compound & symmetry & functional & remark & result \\
\hline
Cd$_4$Hg$_2$Se$_4$TeS & #8 & revTPSS & doubtful: it includes the strain energy of another functional's geometry & mixing energy relative to Cd$_2$HgSe$_2$Te and Cd$_2$HgSe$_2$S in the Cm structure 3.052 meV atom⁻¹ \\
RuBiSb & P21/c & r²SCAN shifted to the HSE06 gap+SOC & - & refractive index in the long-wavelength limit 5.01; high-frequency dielectric constant 25.1; refractive index at 589 nm 5.15; birefringence Δn at long wavelengths 1.117; optical anisotropy Δn (589 nm) 0.834; absorption threshold for vertical transitions at α = 1 μm⁻¹ 0.76 eV \\
film of BaPd(010) on Ga$_3$PO$_7$(11-20) & - & r²SCAN+rVV10 & this method failed a lab check: work of separation & work of separation W$_{sep}$ 2.57 J m-2 \\
MnTiV2O6 & P1 & r²SCAN+U & - & valence band edge splitting ΔE$_v$ between spin channels 0.68 eV; width of the fully spin-polarized energy window above the CBM 0.60 eV \\